{"formula": "HoPt2", "sg": "Fd-3m", "xc": "DFT-r2SCAN", "modulus of rigidity [GPa]": 81.8, "modulus of elasticity [GPa]": 214, "Poisson's ratio ν": 0.31, "density ρ [g cm⁻³]": 16.7, "incompressibility K [GPa]": 184, "universal elastic anisotropy (A_U)": 0.30}
{"formula": "Na2SeO4", "sg": "Fddd", "xc": "DFT-r2SCAN", "band gap pressure coefficient [meV/GPa]": 44.3, "theoretical derivative of the band gap with respect to ln V [eV]": -1.88, "theoretical derivative of the smallest direct gap with respect to ln V [eV]": -2.34, "incompressibility K [GPa]": 42.5}